crystal, symmetry, lab value, theory, remark, result
K2PtH4, #136, -, r²SCAN, -, E above hull 0.0 meV per atom; E_coh 2.88 eV per atom; mass per unit volume 3.64 g/cm3; E_form (SOC) -0.483 eV per atom
Cs2SnNb6Cl18, R-3, -, r²SCAN+rVV10, -, E above hull 0.0 meV per atom; E_coh 4.29 eV per atom; mass per unit volume 3.93 g/cm3; E_form (SOC) -1.722 eV per atom
Sr2ScO3F, #129, -, r²SCAN, -, E above hull 18 meV per atom; E_coh 6.00 eV per atom; mass per unit volume 4.53 g/cm3
SnRuTe, #14, -, r²SCAN, -, E above hull 21 meV per atom; E_coh 4.20 eV per atom; mass per unit volume 8.78 g/cm3; E_form (SOC) -0.251 eV per atom
TiF4, #2, "TiF4 (Pnma): cohesive energy 5.06 eV per atom (heats of formation), density 2.798 g/cm³ (293.7 K)", r²SCAN+rVV10, -, E above hull 31 meV per atom; E_coh 5.32 eV per atom; mass per unit volume 3.21 g/cm3
Fr4RhO4, #12, -, r²SCAN+rVV10, -, E above hull 0.0 meV per atom; mass per unit volume 7.70 g/cm3; E_form (SOC) -1.272 eV per atom
Ba2SmInSe5, #36, -, r²SCAN+rVV10, 4f levels left out, E above hull 0.0 meV per atom; mass per unit volume 5.73 g/cm3
Ag8Sb5As3S16, #1, -, r²SCAN, -, E above hull 11 meV per atom; E_coh 3.08 eV per atom; mass per unit volume 5.21 g/cm3; E_form (SOC) -0.215 eV per atom
AgInP2Se6, #163, -, r²SCAN+rVV10, -, E above hull 0.0 meV per atom; E_coh 3.23 eV per atom; mass per unit volume 5.14 g/cm3
Pb4VO5(BO3), P21/c, -, r²SCAN, -, E above hull 0.0 meV per atom; E_coh 5.11 eV per atom; mass per unit volume 7.60 g/cm3; E_form (SOC) -1.818 eV per atom
MnMoS4, P-6m2, -, r²SCAN+rVV10, -, E above hull 85 meV per atom; E_coh 4.44 eV per atom; mass per unit volume 4.34 g/cm3
Rb6InP3S14, C2/c, -, r²SCAN+rVV10, -, E above hull 0.0 meV per atom; E_coh 3.52 eV per atom; mass per unit volume 2.93 g/cm3